DFT results

We ran PBEsol+DMFT on a (0001)-oriented surface of palladium nickel antimonide (Pd3NiSb8) (space group R-3) (3.7 Å thick layer) and found that its electronic heat capacity coefficient is 8.93 mJ/(mol K²).

When alpha-AuTi3 is calculated with PBEsol+DMFT, the electronic heat capacity coefficient is 22.112 mJ/(mol K²).

When D022 NbAl3 (-1% (110) biaxial strain) is calculated with PBEsol+DMFT, the electronic heat capacity coefficient is 1.600 mJ/(mol K²).

When iron aluminum silicide (Fe5Al4Si) (space group P4/mmm) (-3% (110) biaxial strain) is calculated with PBEsol+DMFT, the electronic heat capacity coefficient is 40.16 mJ/(mol K²).

When Ti2C (space group P-31m) (on the lattice of W2C) is calculated with PBEsol+DMFT, the electronic heat capacity coefficient is 13.080 mJ/(mol K²).

When intermetallic HfCo2Cu (space group P4/mmm) (with the lattice vectors of HfRh2Cu) is calculated with PBEsol+DMFT, the electronic heat capacity coefficient is 40.16 mJ/(mol K²).

We ran PBEsol+DMFT on calcium cobalt antimonide (CaCoSb2) (space group P4/nmm) and found that its electronic heat capacity coefficient is 11.632 mJ/(mol K²).

When WMnNiAl (space group F-43m) is calculated with PBEsol+DMFT, the electronic heat capacity coefficient is 14.736 mJ/(mol K²).

We ran PBEsol+DMFT on a (100)-oriented surface of YNiSiN (space group P4/nmm) (3.6 Å thick layer) and found that its electronic heat capacity coefficient is 3.996 mJ/(mol K²).

When PtCo4Pd (space group P3m1) (on the lattice of FeCo4Pd) is calculated with PBEsol+DMFT, the electronic heat capacity coefficient is 91.26 mJ/(mol K²).

When PtPd2Tl (space group P4/mmm) is calculated with PBEsol+DMFT, the electronic heat capacity coefficient is 6.268 mJ/(mol K²).

We ran PBEsol+DMFT on intermetallic Ni2Fe2Co3 (space group Cm) and found that its electronic heat capacity coefficient is 92.47 mJ/(mol K²).

We ran PBEsol+DMFT on TiZr2Al (space group I4/mmm) (on the lattice of ScZr2Al) and found that its electronic heat capacity coefficient is 9.648 mJ/(mol K²).

We ran PBEsol+DMFT on manganese iron silicide (MnFe3Si4) (space group R3) (+0.8% (0001) biaxial strain) and found that its electronic heat capacity coefficient is 29.528 mJ/(mol K²).

When hafnium zirconium chromium nitride (Hf2ZrCrN2) (space group Amm2) is calculated with PBEsol+DMFT, the electronic heat capacity coefficient is 37.542 mJ/(mol K²).

When hafnium molybdenum antimonide (Hf2MoSb) (space group P4/mmm) is calculated with PBEsol+DMFT, the electronic heat capacity coefficient is 7.048 mJ/(mol K²).